DFT results

When azurite Cu<sub>3</sub>(CO<sub>3</sub>)<sub>2</sub>(OH)<sub>2</sub> (300 K) is calculated with r2SCAN, the volumetric specific heat at constant volume is 2.44 MJ/(m³ K).

When Sn<sub>3</sub>AsO<sub>4</sub>F<sub>3</sub> (space group R3, no. 146) (fixed Sn<sub>3</sub>PO<sub>4</sub>F<sub>3</sub> cell) is calculated with r2SCAN, the lowest zone-center optical phonon frequency (negative if imaginary) is 61.83 cm⁻¹, the ε<sub>∞</sub> (isotropic average) is 3.653, the polarization-averaged long-wavelength refractive index is 1.911 and the double refraction (n<sub>e</sub> − n<sub>o</sub>) is 0.023.